{"formula": "stannite Cu2ZnGeS4", "sg": "I-42m", "xc": "HSE06+SOC", "undoped Seebeck coefficient (a, 900 K) [μV/K]": -468, "undoped Seebeck coefficient (c, 900 K) [μV/K]": -398}
{"formula": "Na2AuBi", "sg": "Cmcm", "xc": "HSE06+SOC", "undoped Seebeck coefficient (300 K) [μV/K]": 26, "undoped Seebeck coefficient (600 K) [μV/K]": -22, "undoped Seebeck coefficient (900 K) [μV/K]": -37}
{"formula": "Bi2TeS2", "sg": "R3m", "xc": "r²SCAN+SOC", "remark": "The undoped crystal's own electrons and holes change the coefficient by 10 μV/K or more up to 10¹⁸ per cm³ at 300 K, up to 10¹⁹ at 600 K and up to 10²⁰ at 900 K, and the second set's often at heavier doping and lower temperature too. Those values, of which some even have their sign reversed, hang on the gap, and on giving electrons and holes the same relaxation time. r2SCAN usually makes a gap too narrow. HSE06 gives these bands a gap of 0.31 eV", "undoped Seebeck coefficient (a, 300 K) [μV/K]": -145, "undoped Seebeck coefficient (a, 600 K) [μV/K]": -87, "undoped Seebeck coefficient (a, 900 K) [μV/K]": -71, "undoped Seebeck coefficient (c, 900 K) [μV/K]": 99}
{"formula": "BaMoON2", "sg": "C2221", "xc": "r²SCAN+SOC", "remark": "The undoped crystal's own electrons and holes change the coefficient by 10 μV/K or more up to 10¹⁸ per cm³ at 900 K, and the second set's often at heavier doping and lower temperature too. Those values hang on the gap, and on giving electrons and holes the same relaxation time. r2SCAN usually makes a gap too narrow. HSE06 gives these bands a gap of 1.85 eV", "undoped Seebeck coefficient (600 K) [μV/K]": -607, "undoped Seebeck coefficient (900 K) [μV/K]": -453}
{"formula": "ZrTe5", "sg": "Cmcm", "xc": "HSE06+SOC", "undoped Seebeck coefficient (a, 300 K) [μV/K]": -85, "undoped Seebeck coefficient (a, 600 K) [μV/K]": -69}
{"formula": "Ag2CdGeTe3Se", "sg": "Cm", "xc": "r²SCAN+SOC", "remark": "The undoped crystal's own electrons and holes change the coefficient by 10 μV/K or more up to 10¹⁸ per cm³ at 300 K, up to 10¹⁹ at 600 K and up to 10²⁰ at 900 K, and the second set's often at heavier doping and lower temperature too. Those values, of which some even have their sign reversed, hang on the gap, and on giving electrons and holes the same relaxation time. r2SCAN usually makes a gap too narrow. HSE06 gives these bands a gap of 0.50 eV", "undoped Seebeck coefficient (third, 300 K) [μV/K]": -199, "undoped Seebeck coefficient (third, 600 K) [μV/K]": -190, "undoped Seebeck coefficient (third, 900 K) [μV/K]": -93}
{"formula": "LaPS", "sg": "Pnma", "xc": "r²SCAN+SOC", "remark": "The undoped crystal's own electrons and holes change the coefficient by 10 μV/K or more up to 10¹⁹ per cm³ at 600 K and up to 10²⁰ at 900 K, and the second set's often at heavier doping and lower temperature too. Those values, of which some even have their sign reversed, hang on the gap, and on giving electrons and holes the same relaxation time. r2SCAN usually makes a gap too narrow. HSE06 gives these bands a gap of 0.73 eV", "undoped Seebeck coefficient (a, 300 K) [μV/K]": -413, "undoped Seebeck coefficient (a, 600 K) [μV/K]": -229, "undoped Seebeck coefficient (a, 900 K) [μV/K]": -197, "undoped Seebeck coefficient (b, 300 K) [μV/K]": -673, "undoped Seebeck coefficient (b, 600 K) [μV/K]": -351, "undoped Seebeck coefficient (b, 900 K) [μV/K]": -250}
{"formula": "ruarsite (RuAsS)", "sg": "P21/c", "xc": "r²SCAN+SOC", "remark": "The undoped crystal's own electrons and holes change the coefficient by 10 μV/K or more up to 10¹⁹ per cm³ at 900 K, and the second set's often at heavier doping and lower temperature too. Those values hang on the gap, and on giving electrons and holes the same relaxation time. r2SCAN usually makes a gap too narrow. HSE06 gives these bands a gap of 1.51 eV", "undoped Seebeck coefficient (600 K) [μV/K]": 109, "undoped Seebeck coefficient (900 K) [μV/K]": 70}
{"formula": "Cs2PdI2Cl4", "sg": "I4/mmm", "xc": "r²SCAN+SOC", "remark": "The undoped crystal's own electrons and holes change the coefficient by 10 μV/K or more up to 10¹⁸ per cm³ at 600 K and up to 10¹⁹ at 900 K, and the second set's often at heavier doping and lower temperature too. Those values, of which some even have their sign reversed, hang on the gap, and on giving electrons and holes the same relaxation time. r2SCAN usually makes a gap too narrow. HSE06 gives these bands a gap of 1.30 eV", "undoped Seebeck coefficient (a, 600 K) [μV/K]": 221, "undoped Seebeck coefficient (a, 900 K) [μV/K]": 180, "undoped Seebeck coefficient (c, 600 K) [μV/K]": -642, "undoped Seebeck coefficient (c, 900 K) [μV/K]": -467}
{"formula": "Ba4Sn2O", "sg": "P21/m", "xc": "r²SCAN+SOC", "remark": "The undoped crystal's own electrons and holes change the coefficient by 10 μV/K or more up to 10²⁰ per cm³ at 300 K, up to 10²⁰ at 600 K and up to 10²⁰ at 900 K, and the second set's often at heavier doping and lower temperature too. Those values, of which some even have their sign reversed, hang on the overlap, and on giving electrons and holes the same relaxation time. r2SCAN can close a real gap. HSE06 gives these bands no gap", "undoped Seebeck coefficient (300 K) [μV/K]": -17, "undoped Seebeck coefficient (600 K) [μV/K]": -20, "undoped Seebeck coefficient (900 K) [μV/K]": -22}
{"formula": "YSc2N3", "sg": "P-3m1", "xc": "HSE06+SOC", "undoped Seebeck coefficient (600 K) [μV/K]": -286, "undoped Seebeck coefficient (900 K) [μV/K]": -196}
{"formula": "SbS", "sg": "P-3m1", "xc": "HSE06+SOC", "undoped Seebeck coefficient (300 K) [μV/K]": -75, "undoped Seebeck coefficient (600 K) [μV/K]": -33, "undoped Seebeck coefficient (900 K) [μV/K]": -18}
{"formula": "SrAgBi", "sg": "P63/mmc", "xc": "r²SCAN+SOC", "remark": "The undoped crystal's own electrons and holes change the coefficient by 10 μV/K or more up to 10¹⁹ per cm³ at 300 K, up to 10²⁰ at 600 K and up to 10²⁰ at 900 K, and the second set's often at heavier doping and lower temperature too. Those values, of which some even have their sign reversed, hang on the overlap, and on giving electrons and holes the same relaxation time. r2SCAN can close a real gap", "undoped Seebeck coefficient (300 K) [μV/K]": -50, "undoped Seebeck coefficient (600 K) [μV/K]": -72, "undoped Seebeck coefficient (900 K) [μV/K]": -80}
{"formula": "Ag2ZnSnS4", "sg": "I-42m", "xc": "r²SCAN+SOC", "remark": "The undoped crystal's own electrons and holes change the coefficient by 10 μV/K or more up to 10¹⁸ per cm³ at 600 K and up to 10¹⁹ at 900 K, and the second set's often at heavier doping and lower temperature too. Those values, of which some even have their sign reversed, hang on the gap, and on giving electrons and holes the same relaxation time. r2SCAN usually makes a gap too narrow. HSE06 gives these bands a gap of 1.34 eV", "undoped Seebeck coefficient (a, 600 K) [μV/K]": -413, "undoped Seebeck coefficient (a, 900 K) [μV/K]": -275, "undoped Seebeck coefficient (c, 600 K) [μV/K]": -322, "undoped Seebeck coefficient (c, 900 K) [μV/K]": -238}
{"formula": "CuInMo2O8", "sg": "C2/c", "xc": "r²SCAN+SOC", "remark": "The undoped crystal's own electrons and holes change the coefficient by 10 μV/K or more up to 10¹⁹ per cm³ at 600 K and up to 10²⁰ at 900 K, and the second set's often at heavier doping and lower temperature too. Those values, of which some even have their sign reversed, hang on the gap, and on giving electrons and holes the same relaxation time. r2SCAN usually makes a gap too narrow. HSE06 gives these bands a gap of 1.18 eV", "undoped Seebeck coefficient (third, 300 K) [μV/K]": -21, "undoped Seebeck coefficient (third, 600 K) [μV/K]": -14, "undoped Seebeck coefficient (third, 900 K) [μV/K]": -28}
{"formula": "Mg2Rh5GaB2", "sg": "P4/mbm", "xc": "r²SCAN+SOC", "remark": "The undoped crystal's own electrons and holes change the coefficient by 10 μV/K or more up to 10²¹ per cm³ at 300 K, up to 10²¹ at 600 K and up to 10²¹ at 900 K, and the second set's often at heavier doping and lower temperature too. Those values hang on the overlap, and on giving electrons and holes the same relaxation time. r2SCAN can close a real gap", "undoped Seebeck coefficient (300 K) [μV/K]": 11, "undoped Seebeck coefficient (600 K) [μV/K]": 19, "undoped Seebeck coefficient (900 K) [μV/K]": 25}